Sc4Mg3Zr [P4/mmm] / r²SCAN / total spin moment 0.00 μB/formula unit